GGA-PBEsol predicts that BiSnAg (space group #129) has a V/N of 26.5 Å3/atom.

r²SCAN predicts that Zr2Sb (space group #139) has a ξ_0 (clean limit, r2SCAN) of 2074 nm, a London magnetic penetration depth of the defect-free crystal from r2SCAN of 63 nm, an electron–phonon coupling constant times mean square phonon energy in r2SCAN of 113 meV², a logarithmic moment ω_log of the Eliashberg spectral function at the r2SCAN level of 13.1 meV and a depairing current density J_d of the defect-free crystal of 1.21 MA/cm².